DFT results

When BaRuAs (space group P4/nmm) is calculated with hybrid DFT (HSE06), the conventional cell volume (6 atoms) is 173.0 Å³. When CrMn$_{2}$O$_{6}$Ta (space group R32, No. 155) is calculated with r2SCAN+U, the conventional cell volume (hexagonal axes, 60 atoms) is 669.6 Å³. We ran r2SCAN+rVV10 on K$_{3}$Nd$_{2}$Sb$_{3}$ (space group C2/m, No. 12) and found that its conventional cell volume is 608.8 Å³ and its number of formula units Z is 2. We ran DFT-PBEsol on AgHfSb (space group P4/nmm, No. 129) and found that its conventional cell volume is 130.4 Å³ and its number of atoms in the cell is 6. We ran DFT-PBEsol on Al$_{2}$Hg$_{2}$Y (space group I4/mmm, No. 139) and found that its conventional cell volume (10 atoms) is 209.6 Å³. We ran PET-OMAD-S (machine-learned potential) on AsCa$_{2}$Cu$_{2}$Sb (space group P$\bar{6}$m2, No. 187) and found that its conventional cell volume (6 atoms) is 125.9 Å³. We ran DFT-PBEsol on BiInO$_{3}$ (space group R32, No. 155) and found that its conventional cell volume (hexagonal axes) is 439.0 Å³ and its number of formula units Z is 6. We ran DFT (LDA) on CdHg$_{3}$S$_{2}$Se$_{2}$ (space group Cmm2, No. 35) and found that its conventional cell volume is 420.5 Å³, its number of atoms in the cell is 16 and its volume per atom is 26.28 Å³.